Simulation summary

* monoclinic ZnCu2GeSe3Te (Cm, #8): PBEsol volume of the conventional unit cell 363.0 Å³, number of formula units Z 2, volume per atom 22.69 Å³
* AgPt2S4 (Fd-3m): r2SCAN cell volume V 1082 Å³, number of formula units Z 8, volume per atom 19.33 Å³
* Tl2TeSeO6F2 (Pm): r2SCAN unit cell volume (12 atoms) 200.2 Å³, volume per atom 16.68 Å³
* Y4Hf3Ti3O18 (Cm): PBEsol unit cell volume 717.6 Å³, number of formula units Z 2, volume per atom 12.81 Å³
* monoclinic ZrGeSi4N8 (Pm, #6): r2SCAN unit cell volume (14 atoms) 164.6 Å³
* tetragonal Al2MnLi (P4/mmm, #123): r2SCAN unit cell volume 57.96 Å³, number of atoms in the cell 4
* monoclinic Fe7Ge3 (C2/m, #12): r2SCAN cell volume (20 atoms) 251.2 Å³, volume per atom 12.56 Å³
* LaVO3 (Pnma): r2SCAN+U unit cell volume 243.4 Å³, number of atoms in the cell 20